DFT results

| Crystal | Space group | Theory | Remark | Result |
|---|---|---|---|---|
| trigonal In2Al2PAs3 | P3m1, No. 156 | HSE06 hybrid DFT | - | volume of the conventional unit cell (8 atoms) 199.0 Å³; volume per atom 24.87 Å³ |
| orthorhombic Ag3VSe4 | Imm2, No. 44 | SevenNet-l3i5 (machine-learned potential) | doubtful: it relaxed to a cell whose proportions differ from the given one's by over 8% | unit cell volume (32 atoms) 868.4 Å³; volume per atom 27.14 Å³ |
| Cs4PbCTe | R3m | WC | - | unit cell volume (hexagonal axes) 1080 Å³; number of formula units Z 3; volume per atom 51.43 Å³ |
| trigonal Rb2InScS4 | P-3m1, No. 164 | HSE06 hybrid DFT | - | cell volume 198.3 Å³; number of atoms in the cell 8 |
| CuIn3P2S2 | P-4m2 | r²SCAN+rVV10 | - | cell volume (Z = 1) 185.4 Å³ |
| Mg3HgTeSe3 | R3m | mBEEF | - | unit-cell volume (hexagonal axes, 24 atoms) 687.1 Å³; volume per atom 28.63 Å³ |
| La3Ru2Cu | P4/mmm | r2SCAN meta-GGA | - | cell volume V (Z = 1) 138.2 Å³ |
| Sc3GaN4 | C2/m | SOGGA | - | conventional cell volume (16 atoms) 171.9 Å³; volume per atom 10.74 Å³ |
| monoclinic ordered Sn0.25Si0.75O2 | P2/m, No. 10 | r2SCAN meta-GGA | - | unit cell volume 105.7 Å³; number of atoms in the cell 12; volume per atom 8.806 Å³ |
| tetragonal Zr3ScAg4 | I4mm, No. 107 | DFT (PBEsol) | - | unit-cell volume 309.0 Å³; number of formula units Z 2 |
| TaIrCoAl | P4mm | DFT-LDA | - | volume of the unit cell (Z = 1) 52.81 Å³; volume per atom 13.20 Å³ |
| Li2CdGeSe3Te | Cm | MACE-MPA-0 (machine-learned potential) | - | cell volume V (Z = 2) 433.4 Å³; volume per atom 27.09 Å³ |
| cubic Sr19In8N7 | Fm-3m, No. 225 | r²SCAN+rVV10 | - | conventional cell volume (136 atoms) 3767 Å³; volume per atom 27.70 Å³ |
| tetragonal Ga8As5N3 | I4/mmm, No. 139 | PET-OMat-S (machine-learned potential) | - | unit cell volume (Z = 2) 522.2 Å³ |
| B19 TiAu martensite | - | PET-OMat-S (machine-learned potential) | - | cell volume V (4 atoms) 68.44 Å³; volume per atom 17.11 Å³ |
| fluorite-type strontium chloride | - | AM05 | - | conventional cell volume (Z = 4) 341.1 Å³; volume per atom 28.43 Å³ |
| monoclinic Zn3Zr2TiN6 | C2/m, No. 12 | r²SCAN+SOC | - | volume of the conventional unit cell (24 atoms) 268.9 Å³ |
| monoclinic In2TiF6 | C2/m, No. 12 | r²SCAN+U | - | cell volume 301.3 Å³; number of formula units Z 2 |
| ScMo2Al4 | I4/mmm | r2SCAN meta-GGA | - | volume of the conventional unit cell 231.0 Å³; number of formula units Z 2 |
| trigonal Li2LaCuAs2 | P3m1, No. 156 | r2SCAN meta-GGA | - | conventional cell volume 109.2 Å³; number of atoms in the cell 6; volume per atom 18.20 Å³ |
| tetragonal Co2PtSi6 | I4/mmm, No. 139 | r2SCAN meta-GGA | - | unit cell volume (18 atoms) 245.0 Å³ |
| orthorhombic Ca(BrO3)2 | Fdd2, No. 43 | r2SCAN meta-GGA | - | volume of the unit cell (Z = 8) 1061 Å³ |
| tetragonal iron trialuminide | P42/mnm, No. 136 | r2SCAN meta-GGA | - | volume of the conventional unit cell (Z = 4) 243.8 Å³ |
| cubic V7Mn8Ge | Pm-3m, No. 221 | r2SCAN meta-GGA | - | volume of the conventional unit cell (Z = 1) 214.7 Å³ |